Within r2SCAN, LiFe₆PdN₂ [No. 71] is found to have a density of 7.11 g/cm³, a cohesive energy of 4.48 eV/atom and a states at Fermi level of 0.24 per eV per atom.
Within r2SCAN+rVV10, CsTlI3 [Pm-3m] is found to have a density of 5.16 g/cm³, an energy above competing phases of 49 meV/atom, a cohesive energy of 2.48 eV/atom and a states at Fermi level of 0.27 per eV per atom.
PbVO3 [P4mm] was studied in r2SCAN+U, where its density equals 7.42 g/cm³ and its energy above competing phases equals 4 meV/atom.
Within r2SCAN, Cd3SiO5 [P-43m] is found to have a density of 6.35 g/cm³ and a cohesive energy of 4.23 eV/atom.
Ta₆NiGe [No. 200] (nonmagnetic calculation) was studied in r2SCAN, where its density equals 15.14 g/cm³, its cohesive energy equals 7.12 eV/atom and its states at Fermi level equals 1.50 per eV per atom.
PmCuSi [No. 109] was studied in r2SCAN, where its density equals 6.58 g/cm³, its energy above competing phases equals 27 meV/atom and its states at Fermi level equals 0.68 per eV per atom.
Within r2SCAN+rVV10, LiFeSe₂ [No. 160] is found to have a density of 4.03 g/cm³, an energy above competing phases of 104 meV/atom and a cohesive energy of 3.64 eV/atom.
Within r2SCAN, NaBeF3 [P213] is found to have a density of 2.35 g/cm³, an energy above competing phases of 112 meV/atom and a cohesive energy of 4.72 eV/atom.
TlVCl₃ [No. 194] was studied in PBE, where its density equals 4.65 g/cm³, its energy above competing phases equals -20 meV/atom and its cohesive energy equals 3.51 eV/atom.
MnSiN₂ [No. 33] was studied in r2SCAN, where its density equals 4.31 g/cm³ and its cohesive energy equals 5.41 eV/atom. Experimentally, it has a density of 4.22 g/cm³ (β-NaFeO2 type, directly measured, not X-ray).
Fe6Zn2CN [Amm2] was studied in r2SCAN, where its density equals 7.28 g/cm³, its energy above competing phases equals 62 meV/atom, its cohesive energy equals 4.33 eV/atom and its states at Fermi level equals 0.42 per eV per atom.
Li₂CuFeO₄ [No. 11] was studied in r2SCAN+U, where its density equals 4.64 g/cm³ and its energy above competing phases equals 40 meV/atom.